When hole carriers in SrGa2B2O7 (Cmcm) is calculated with r2SCAN with spin–orbit coupling (remark: The holes are so heavy that they may hop rather than move in bands, which the calculation assumes), the thermoelectric power at 600 K and a carrier density of 1e+18 cm⁻³ is 826 uV/K, the thermoelectric power at 600 K and a carrier density of 1e+19 cm⁻³ is 628 uV/K, the thermoelectric power at 600 K and a carrier density of 1e+20 cm⁻³ is 429 uV/K and the thermoelectric power at 600 K and a carrier density of 1e+21 cm⁻³ is 232 uV/K. We ran r2SCAN with spin–orbit coupling on holes in Ba3GeS5 (Pnma) and found that its thermoelectric power at 600 K and a carrier density of 1e+18 cm⁻³ is 727 uV/K, its thermoelectric power at 600 K and a carrier density of 1e+19 cm⁻³ is 529 uV/K, its thermoelectric power at 600 K and a carrier density of 1e+20 cm⁻³ is 332 uV/K and its thermoelectric power at 600 K and a carrier density of 1e+21 cm⁻³ is 141 uV/K. We ran HSE06 with spin–orbit coupling on hole carriers in corundum-type indium(III) oxide (R-3c) and found that its thermoelectric power at 600 K and a carrier density of 1e+18 cm⁻³ is 895 uV/K, its thermoelectric power at 600 K and a carrier density of 1e+19 cm⁻³ is 697 uV/K, its thermoelectric power at 600 K and a carrier density of 1e+20 cm⁻³ is 499 uV/K and its thermoelectric power at 600 K and a carrier density of 1e+21 cm⁻³ is 302 uV/K. We ran r2SCAN with spin–orbit coupling on electrons as charge carriers in CdSnSbP (Cc) (remark: The undoped crystal's own electrons and holes change the coefficient by 10 μV/K or more up to 10¹⁸ per cm³ at 600 K and up to 10¹⁸ at 900 K, and the second set's often at heavier doping and lower temperature too. Those values hang on the gap, and on giving electrons and holes the same relaxation time. r2SCAN usually makes a gap too narrow. HSE06 gives these bands a gap of 0.56 eV) and found that its thermoelectric power at 600 K and a carrier density of 1e+18 cm⁻³ is -185 uV/K and its thermoelectric power at 600 K and a carrier density of 1e+19 cm⁻³ is -85 uV/K. We ran HSE06 with spin–orbit coupling on hole carriers in Y2AgAuO4 (P-6m2) and found that its thermoelectric power at 600 K and a carrier density of 1e+18 cm⁻³ is 776 uV/K, its thermoelectric power at 600 K and a carrier density of 1e+19 cm⁻³ is 577 uV/K, its thermoelectric power at 600 K and a carrier density of 1e+20 cm⁻³ is 378 uV/K and its thermoelectric power at 600 K and a carrier density of 1e+21 cm⁻³ is 170 uV/K. We ran r2SCAN with spin–orbit coupling on hole carriers in Cs3ZnH5 (I4/mcm) and found that its thermoelectric power at 600 K and a carrier density of 1e+18 cm⁻³ is 560 uV/K, its thermoelectric power at 600 K and a carrier density of 1e+19 cm⁻³ is 363 uV/K, its thermoelectric power at 600 K and a carrier density of 1e+20 cm⁻³ is 179 uV/K and its thermoelectric power at 600 K and a carrier density of 1e+21 cm⁻³ is 60 uV/K. When electrons as charge carriers in Ca5Ga2As6 (Pbam) is calculated with r2SCAN with spin–orbit coupling (remark: The undoped crystal's own electrons and holes change the coefficient by 10 μV/K or more up to 10¹⁹ per cm³ at 600 K and up to 10¹⁹ at 900 K, and the second set's often at heavier doping and lower temperature too. Those values hang on the gap, and on giving electrons and holes the same relaxation time. r2SCAN usually makes a gap too narrow. HSE06 gives these bands a gap of 0.69 eV), the thermoelectric power at 600 K and a carrier density of 1e+18 cm⁻³ is -160 uV/K, the thermoelectric power at 600 K and a carrier density of 1e+19 cm⁻³ is -314 uV/K, the thermoelectric power at 600 K and a carrier density of 1e+20 cm⁻³ is -157 uV/K and the thermoelectric power at 600 K and a carrier density of 1e+21 cm⁻³ is -26 uV/K. We ran r2SCAN with spin–orbit coupling on hole carriers in luzonite-type InGa3P4 and found that its thermoelectric power at 600 K and a carrier density of 1e+18 cm⁻³ is 631 uV/K, its thermoelectric power at 600 K and a carrier density of 1e+19 cm⁻³ is 434 uV/K, its thermoelectric power at 600 K and a carrier density of 1e+20 cm⁻³ is 244 uV/K and its thermoelectric power at 600 K and a carrier density of 1e+21 cm⁻³ is 88 uV/K. When hole carriers in vacancy-ordered double perovskite rubidium hexabromotitanate(IV) is calculated with r2SCAN with spin–orbit coupling, the thermoelectric power at 600 K and a carrier density of 1e+18 cm⁻³ is 738 uV/K, the thermoelectric power at 600 K and a carrier density of 1e+19 cm⁻³ is 540 uV/K, the thermoelectric power at 600 K and a carrier density of 1e+20 cm⁻³ is 344 uV/K and the thermoelectric power at 600 K and a carrier density of 1e+21 cm⁻³ is 161 uV/K. When hole carriers in Ta2PtSe7 (C2/m) is calculated with r2SCAN with spin–orbit coupling (remark: The undoped crystal's own electrons and holes change the coefficient by 10 μV/K or more up to 10²⁰ per cm³ at 300 K, up to 10²¹ at 600 K and up to 10²¹ at 900 K, and the second set's often at heavier doping and lower temperature too. Those values, of which some even have their sign reversed, hang on the overlap, and on giving electrons and holes the same relaxation time. r2SCAN can close a real gap. HSE06 gives these bands no gap), the thermoelectric power at 600 K and a carrier density of 1e+18 cm⁻³ is -11 uV/K, the thermoelectric power at 600 K and a carrier density of 1e+19 cm⁻³ is -11 uV/K, the thermoelectric power at 600 K and a carrier density of 1e+20 cm⁻³ is -10 uV/K and the thermoelectric power at 600 K and a carrier density of 1e+21 cm⁻³ is 39 uV/K. When hole carriers in Hg3O2Cl2 (P2_1/c) is calculated with HSE06 with spin–orbit coupling, the thermoelectric power at 600 K and a carrier density of 1e+18 cm⁻³ is 760 uV/K, the thermoelectric power at 600 K and a carrier density of 1e+19 cm⁻³ is 562 uV/K, the thermoelectric power at 600 K and a carrier density of 1e+20 cm⁻³ is 365 uV/K and the thermoelectric power at 600 K and a carrier density of 1e+21 cm⁻³ is 176 uV/K. We ran HSE06 with spin–orbit coupling on holes in Sr2GaSbO6 (I4/m) and found that its thermoelectric power at 600 K and a carrier density of 1e+18 cm⁻³ is 789 uV/K, its thermoelectric power at 600 K and a carrier density of 1e+19 cm⁻³ is 590 uV/K, its thermoelectric power at 600 K and a carrier density of 1e+20 cm⁻³ is 392 uV/K and its thermoelectric power at 600 K and a carrier density of 1e+21 cm⁻³ is 196 uV/K. We ran r2SCAN with spin–orbit coupling on electrons as charge carriers in CoAuS2 (P6_3/mmc) (remark: The undoped crystal's own electrons and holes change the coefficient by 10 μV/K or more up to 10¹⁹ per cm³ at 600 K and up to 10²⁰ at 900 K, and the second set's often at heavier doping and lower temperature too. Those values hang on the gap, and on giving electrons and holes the same relaxation time. r2SCAN usually makes a gap too narrow. HSE06 gives these bands a gap of 1.17 eV) and found that its thermoelectric power at 600 K and a carrier density of 1e+18 cm⁻³ is -313 uV/K, its thermoelectric power at 600 K and a carrier density of 1e+19 cm⁻³ is -473 uV/K, its thermoelectric power at 600 K and a carrier density of 1e+20 cm⁻³ is -308 uV/K and its thermoelectric power at 600 K and a carrier density of 1e+21 cm⁻³ is -142 uV/K. We ran HSE06 with spin–orbit coupling on electrons as charge carriers in PtTiO4 (I4_1md) and found that its thermoelectric power at 600 K and a carrier density of 1e+18 cm⁻³ is -647 uV/K, its thermoelectric power at 600 K and a carrier density of 1e+19 cm⁻³ is -450 uV/K, its thermoelectric power at 600 K and a carrier density of 1e+20 cm⁻³ is -256 uV/K and its thermoelectric power at 600 K and a carrier density of 1e+21 cm⁻³ is -101 uV/K. We ran r2SCAN with spin–orbit coupling on hole carriers in SrBiO3 (C2/m) (remark: The undoped crystal's own electrons and holes change the coefficient by 10 μV/K or more up to 10¹⁸ per cm³ at 600 K and up to 10¹⁹ at 900 K, and the second set's often at heavier doping and lower temperature too. Those values, of which some even have their sign reversed, hang on the gap, and on giving electrons and holes the same relaxation time. r2SCAN usually makes a gap too narrow. HSE06 gives these bands a gap of 0.97 eV) and found that its thermoelectric power at 600 K and a carrier density of 1e+18 cm⁻³ is 371 uV/K, its thermoelectric power at 600 K and a carrier density of 1e+19 cm⁻³ is 498 uV/K, its thermoelectric power at 600 K and a carrier density of 1e+20 cm⁻³ is 306 uV/K and its thermoelectric power at 600 K and a carrier density of 1e+21 cm⁻³ is 116 uV/K. We ran r2SCAN with spin–orbit coupling on electrons as charge carriers in Cu2HgSiSe4 (I-42m) (remark: The undoped crystal's own electrons and holes change the coefficient by 10 μV/K or more up to 10¹⁸ per cm³ at 600 K and up to 10¹⁹ at 900 K, and the second set's often at heavier doping and lower temperature too. Those values hang on the gap, and on giving electrons and holes the same relaxation time. r2SCAN usually makes a gap too narrow. HSE06 gives these bands a gap of 0.88 eV) and found that its thermoelectric power at 600 K and a carrier density of 1e+18 cm⁻³ is -147 uV/K, its thermoelectric power at 600 K and a carrier density of 1e+19 cm⁻³ is -124 uV/K and its thermoelectric power at 600 K and a carrier density of 1e+20 cm⁻³ is -98 uV/K. We ran r2SCAN with spin–orbit coupling on hole carriers in CdGa4Sb4Se (R3m) (remark: The undoped crystal's own electrons and holes change the coefficient by 10 μV/K or more up to 10¹⁸ per cm³ at 600 K and up to 10¹⁹ at 900 K, and the second set's often at heavier doping and lower temperature too. Those values, of which some even have their sign reversed, hang on the gap, and on giving electrons and holes the same relaxation time. r2SCAN usually makes a gap too narrow. HSE06 gives these bands a gap of 0.60 eV) and found that its thermoelectric power at 600 K and a carrier density of 1e+18 cm⁻³ is 258 uV/K, its thermoelectric power at 600 K and a carrier density of 1e+19 cm⁻³ is 213 uV/K and its thermoelectric power at 600 K and a carrier density of 1e+20 cm⁻³ is 96 uV/K. We ran r2SCAN with spin–orbit coupling on hole carriers in langasite-type Sr3Al3TaSi2O14 and found that its thermoelectric power at 600 K and a carrier density of 1e+18 cm⁻³ is 784 uV/K, its thermoelectric power at 600 K and a carrier density of 1e+19 cm⁻³ is 586 uV/K, its thermoelectric power at 600 K and a carrier density of 1e+20 cm⁻³ is 387 uV/K and its thermoelectric power at 600 K and a carrier density of 1e+21 cm⁻³ is 186 uV/K. We ran HSE06 with spin–orbit coupling on hole carriers in rhodium trifluoride (RhF3) (R-3c) and found that its thermoelectric power at 600 K and a carrier density of 1e+18 cm⁻³ is 844 uV/K, its thermoelectric power at 600 K and a carrier density of 1e+19 cm⁻³ is 646 uV/K, its thermoelectric power at 600 K and a carrier density of 1e+20 cm⁻³ is 449 uV/K and its thermoelectric power at 600 K and a carrier density of 1e+21 cm⁻³ is 257 uV/K. We ran r2SCAN with spin–orbit coupling on holes in Li2BaMg2Si2 (R-3m) (remark: The undoped crystal's own electrons and holes change the coefficient by 10 μV/K or more up to 10²⁰ per cm³ at 300 K, up to 10²⁰ at 600 K and up to 10²⁰ at 900 K, and the second set's often at heavier doping and lower temperature too. Those values, of which some even have their sign reversed, hang on the overlap, and on giving electrons and holes the same relaxation time. r2SCAN can close a real gap. HSE06 gives these bands no gap) and found that its thermoelectric power at 600 K and a carrier density of 1e+18 cm⁻³ is -26 uV/K, its thermoelectric power at 600 K and a carrier density of 1e+19 cm⁻³ is -22 uV/K, its thermoelectric power at 600 K and a carrier density of 1e+20 cm⁻³ is 17 uV/K and its thermoelectric power at 600 K and a carrier density of 1e+21 cm⁻³ is 55 uV/K. We ran HSE06 with spin–orbit coupling on electrons as charge carriers in ZnAlON (Pmc2_1) and found that its thermoelectric power at 600 K and a carrier density of 1e+18 cm⁻³ is -429 uV/K, its thermoelectric power at 600 K and a carrier density of 1e+19 cm⁻³ is -237 uV/K and its thermoelectric power at 600 K and a carrier density of 1e+20 cm⁻³ is -84 uV/K. When hole carriers in MgCdTeSe (R3m) is calculated with HSE06 with spin–orbit coupling, the thermoelectric power at 600 K and a carrier density of 1e+18 cm⁻³ is 524 uV/K, the thermoelectric power at 600 K and a carrier density of 1e+19 cm⁻³ is 327 uV/K, the thermoelectric power at 600 K and a carrier density of 1e+20 cm⁻³ is 144 uV/K and the thermoelectric power at 600 K and a carrier density of 1e+21 cm⁻³ is 41 uV/K. We ran r2SCAN with spin–orbit coupling on electrons as charge carriers in MgBe2N2 (P-3m1) and found that its thermoelectric power at 600 K and a carrier density of 1e+18 cm⁻³ is -653 uV/K, its thermoelectric power at 600 K and a carrier density of 1e+19 cm⁻³ is -455 uV/K, its thermoelectric power at 600 K and a carrier density of 1e+20 cm⁻³ is -259 uV/K and its thermoelectric power at 600 K and a carrier density of 1e+21 cm⁻³ is -87 uV/K. When electrons as charge carriers in K2MgCl4 (I4/mmm) is calculated with HSE06 with spin–orbit coupling, the thermoelectric power at 600 K and a carrier density of 1e+18 cm⁻³ is -468 uV/K, the thermoelectric power at 600 K and a carrier density of 1e+19 cm⁻³ is -274 uV/K and the thermoelectric power at 600 K and a carrier density of 1e+20 cm⁻³ is -107 uV/K. When hole carriers in TlScS2 (P6_3/mmc) is calculated with HSE06 with spin–orbit coupling, the thermoelectric power at 600 K and a carrier density of 1e+18 cm⁻³ is 474 uV/K, the thermoelectric power at 600 K and a carrier density of 1e+19 cm⁻³ is 279 uV/K and the thermoelectric power at 600 K and a carrier density of 1e+20 cm⁻³ is 110 uV/K. When holes in AgZn2GaSe4 (Pm) is calculated with HSE06 with spin–orbit coupling, the thermoelectric power at 600 K and a carrier density of 1e+18 cm⁻³ is 523 uV/K, the thermoelectric power at 600 K and a carrier density of 1e+19 cm⁻³ is 366 uV/K, the thermoelectric power at 600 K and a carrier density of 1e+20 cm⁻³ is 187 uV/K and the thermoelectric power at 600 K and a carrier density of 1e+21 cm⁻³ is 63 uV/K. When electrons as charge carriers in CoGa3 (P4_2/mnm) is calculated with r2SCAN with spin–orbit coupling (remark: The undoped crystal's own electrons and holes change the coefficient by 10 μV/K or more up to 10²¹ per cm³ at 300 K, up to 10²¹ at 600 K and up to 10²¹ at 900 K, and the second set's often at heavier doping and lower temperature too. Those values hang on the overlap, and on giving electrons and holes the same relaxation time), the thermoelectric power at 600 K and a carrier density of 1e+18 cm⁻³ is -16 uV/K, the thermoelectric power at 600 K and a carrier density of 1e+19 cm⁻³ is -16 uV/K, the thermoelectric power at 600 K and a carrier density of 1e+20 cm⁻³ is -15 uV/K and the thermoelectric power at 600 K and a carrier density of 1e+21 cm⁻³ is -18 uV/K. When holes in CaCdSn (P-62m) is calculated with r2SCAN with spin–orbit coupling (remark: The undoped crystal's own electrons and holes change the coefficient by 10 μV/K or more up to 10²⁰ per cm³ at 300 K, up to 10²⁰ at 600 K and up to 10²⁰ at 900 K, and the second set's often at heavier doping and lower temperature too. Those values, of which some even have their sign reversed, hang on the overlap, and on giving electrons and holes the same relaxation time. r2SCAN can close a real gap. HSE06 gives these bands no gap), the thermoelectric power at 600 K and a carrier density of 1e+18 cm⁻³ is -79 uV/K, the thermoelectric power at 600 K and a carrier density of 1e+19 cm⁻³ is -78 uV/K, the thermoelectric power at 600 K and a carrier density of 1e+20 cm⁻³ is -64 uV/K and the thermoelectric power at 600 K and a carrier density of 1e+21 cm⁻³ is 41 uV/K. We ran r2SCAN with spin–orbit coupling on electrons as charge carriers in Tl4GeS4 (Cc) and found that its thermoelectric power at 600 K and a carrier density of 1e+18 cm⁻³ is -662 uV/K, its thermoelectric power at 600 K and a carrier density of 1e+19 cm⁻³ is -464 uV/K, its thermoelectric power at 600 K and a carrier density of 1e+20 cm⁻³ is -273 uV/K and its thermoelectric power at 600 K and a carrier density of 1e+21 cm⁻³ is -103 uV/K. We ran r2SCAN with spin–orbit coupling on hole carriers in CaTi2O5 (C2) (remark: The holes are so heavy that they may hop rather than move in bands, which the calculation assumes) and found that its thermoelectric power at 600 K and a carrier density of 1e+18 cm⁻³ is 744 uV/K, its thermoelectric power at 600 K and a carrier density of 1e+19 cm⁻³ is 546 uV/K, its thermoelectric power at 600 K and a carrier density of 1e+20 cm⁻³ is 347 uV/K and its thermoelectric power at 600 K and a carrier density of 1e+21 cm⁻³ is 140 uV/K. When electrons in Li2CdGeO4 (Pmn21) is calculated with r2SCAN with spin–orbit coupling, the thermoelectric power at 600 K and a carrier density of 1e+18 cm⁻³ is -456 uV/K, the thermoelectric power at 600 K and a carrier density of 1e+19 cm⁻³ is -262 uV/K and the thermoelectric power at 600 K and a carrier density of 1e+20 cm⁻³ is -99 uV/K. We ran r2SCAN with spin–orbit coupling on hole carriers in C11H16N2O6Zn (P1) (remark: The holes are so heavy that they may hop rather than move in bands, which the calculation assumes) and found that its thermoelectric power at 600 K and a carrier density of 1e+18 cm⁻³ is 750 uV/K, its thermoelectric power at 600 K and a carrier density of 1e+19 cm⁻³ is 552 uV/K, its thermoelectric power at 600 K and a carrier density of 1e+20 cm⁻³ is 353 uV/K and its thermoelectric power at 600 K and a carrier density of 1e+21 cm⁻³ is 149 uV/K.